Simulation summary

According to HSE, ZnGa₂SnAs₄ (I4̄) has a magnetic moment of 0.00 μB per formula unit.

At the GGA-PBE level, RbGd₃Cu₂O₆ (R3̄m) shows a magnetic moment of 0.00 μB per formula unit.

At the GGA-PBE level, ScRu₂Be₃ (P6/mmm) shows a magnetic moment of 0.00 μB per formula unit.

At the LDA level, MnGa₂ (P4/mmm) (remark: other calculations of this phase find no net moment) shows a magnetic moment of 0.93 μB per formula unit.

According to r²SCAN, Y₂Pt₃Cu (R3̄m) has a magnetic moment of 0.00 μB per formula unit.

At the GGA-PBE level, double perovskite LiLa₂SbO₆ shows a magnetic moment of 0.00 μB per formula unit.

At the r²SCAN level, Li5SiP3 (Imm2) shows a magnetic moment of 0.00 μB per formula unit.

At the r²SCAN level, KScMo₂O₈ (P3̄m1) shows a magnetic moment of 0.00 μB per formula unit.

According to r2SCAN+U, Ba2CoWO6 (Fm-3m) has a magnetic moment of 0.00 μB per formula unit.

According to r²SCAN, V₃Mn (R3̄m) has a magnetic moment of 0.00 μB per formula unit.

At the r²SCAN level, Zr₁₁Sn₂N₁₀ (R3̄m) shows a magnetic moment of 0.00 μB per formula unit.

At the r²SCAN level, Mo₃Zn₂N (P4₁32) shows a magnetic moment of 0.00 μB per formula unit.

According to r2SCAN+rVV10, KCrThS4 (I4mm) has a magnetic moment of 3.00 μB per formula unit.

According to r²SCAN, AcTh₃Ru₄ (Pm) has a magnetic moment of 0.00 μB per formula unit.

At the r2SCAN+rVV10 level, Hf₂SnC MAX phase shows a magnetic moment of 0.00 μB per formula unit.

According to r²SCAN, SrRuSi (P4/nmm) has a magnetic moment of 0.00 μB per formula unit.